DFT results

* Mo2Se3Te [P3m1], neutral Se vacancy (site 1 of 3), 24-atom cell, from the pure elements: DFT (LDA) (remark: doubtful: it includes the strain energy of another functional's geometry) defect formation energy 3.5 eV
* Sr2MgS3 (strontium magnesium sulfide) [Pnma, orthorhombic]: r2SCAN shifted to the HSE06 gap refractive index at long wavelengths 2.10, electronic permittivity 4.39, refractive index at 589 nm 2.17, birefringence at long wavelengths 0.012, birefringence at 589 nm 0.016, Abbe number 21